Simulation summary

| compound | space group | functional | remark | result |
|---|---|---|---|---|
| Cr2Pd9Sn | P4/mmm, tetragonal | r2SCAN meta-GGA | - | volume of the unit cell (Z = 1) 182.0 Å³ |
| silver tetrachloroaluminate (AgAlCl4) | P-42c, tetragonal | DFT (PBEsol) | - | conventional cell volume (12 atoms) 346.1 Å³ |
| Ba2IrCu | R3m, rhombohedral | optB88-vdW | - | cell volume (hexagonal axes, 12 atoms) 420.5 Å³; volume per atom 35.04 Å³ |
| Ni4Cu3Zn | I4/mmm, tetragonal | r2SCAN meta-GGA | - | conventional cell volume (16 atoms) 177.4 Å³ |
| Cs2PtC2 | P-3m1, trigonal | r2SCAN meta-GGA | - | unit-cell volume (Z = 1) 146.3 Å³ |
| NiPt3Al8 | Pm-3m | r2SCAN+rVV10 | - | unit cell volume (Z = 1) 197.8 Å³; volume per atom 16.49 Å³ |
| phase III disodium sulfate | - | MACE-MPA-0 (machine-learned potential) | - | unit-cell volume (28 atoms) 369.0 Å³ |
| ScAgTe2 | P-3m1, trigonal | r2SCAN+D3(BJ) | - | conventional cell volume 103.7 Å³; number of atoms in the cell 4; volume per atom 25.92 Å³ |
| Ti2Cl | P-3m1, trigonal | rev-vdW-DF2 | - | unit-cell volume 110.9 Å³; number of formula units Z 2 |
| Sr3MgV12O32 | C2/m, monoclinic | r2SCAN+U | - | unit cell volume (96 atoms) 1298 Å³ |
| silicon(IV) oxide (SiO2) | Fddd, orthorhombic | DFT (PBEsol) | - | volume of the conventional unit cell 665.1 Å³; number of atoms in the cell 48; volume per atom 13.86 Å³ |
| ZrSi2O6 | C222 | DFT (PBE) | - | unit-cell volume 314.0 Å³; number of atoms in the cell 18 |
| trilead bis(orthophosphate) (Pb3(PO4)2) | Cm, monoclinic | DFT (PBE) | - | cell volume (Z = 2) 383.5 Å³ |
| HfCd | P4/nmm, tetragonal | r2SCAN meta-GGA | - | conventional cell volume (Z = 2) 85.16 Å³ |
| 1T-niobium(IV) telluride | - | rVV10 | - | volume of the conventional unit cell (Z = 1) 83.86 Å³ |
| CuZn2AlTe4 | Fmm2, orthorhombic | SevenNet-0 (machine-learned potential) | - | conventional cell volume 919.7 Å³; number of formula units Z 4; volume per atom 28.74 Å³ |
| NbTi3Si2Ge2 | Pmmm | DFT (PBEsol) | - | conventional cell volume (8 atoms) 122.5 Å³ |
| NbPt2 | I4/mmm, tetragonal | DFT (PBEsol) | - | cell volume V 95.67 Å³; number of atoms in the cell 6; volume per atom 15.94 Å³ |
| Mn3CoGe | P213, cubic | r2SCAN meta-GGA | - | unit cell volume (Z = 4) 268.0 Å³ |
| TlBaInF6 | F-43m, cubic | HSE06 hybrid DFT | - | conventional cell volume 629.3 Å³; number of atoms in the cell 36 |
| copper(II) hexafluorozirconate (CuZrF6) | P-1, triclinic | DFT (PBEsol) | - | conventional cell volume 119.5 Å³; number of formula units Z 1 |
| MgAu4As2 | P42/mnm, tetragonal | r2SCAN meta-GGA | doubtful: it relaxed to a cell whose proportions differ from the given one's by over 8% | unit-cell volume (Z = 2) 294.6 Å³; volume per atom 21.05 Å³ |
| Mn3Co3AsSb2 | P-62m, hexagonal | MACE-MPA-0 (machine-learned potential) | - | volume of the conventional unit cell 132.5 Å³; number of formula units Z 1 |
| BeCdSe2 | Pmc21, orthorhombic | DFT (PBEsol) | - | conventional cell volume 174.9 Å³; number of atoms in the cell 8 |
| MgCdSn4O6 | Pm, monoclinic | r2SCAN meta-GGA | - | unit cell volume 215.1 Å³; number of formula units Z 1 |
| Ca3Zr2TiN6 | C2/m, monoclinic | r2SCAN meta-GGA | - | unit cell volume (Z = 2) 305.0 Å³; volume per atom 12.71 Å³ |
| Ir2BeB2 | I4/mmm, tetragonal | r2SCAN+rVV10 | - | unit cell volume (Z = 2) 108.2 Å³ |
| Ta4WMn5 | P4/mmm | r2SCAN meta-GGA | - | unit cell volume 139.3 Å³; number of atoms in the cell 10; volume per atom 13.93 Å³ |
| B20 RuGe | - | HSE06 hybrid DFT | - | conventional cell volume 112.2 Å³; number of atoms in the cell 8 |
| Li3NbTe3S | R3m, rhombohedral | SevenNet-l3i5 (machine-learned potential) | - | conventional cell volume (hexagonal axes, Z = 3) 784.4 Å³ |
| BaCaRu2O6 | I-42m, tetragonal | MACE-MPA-0 (machine-learned potential) | - | cell volume 253.4 Å³; number of formula units Z 2; volume per atom 12.67 Å³ |
| HfZr3Ag2 | P4mm | vdW-DF3-opt1 | - | cell volume V 123.1 Å³; number of atoms in the cell 6 |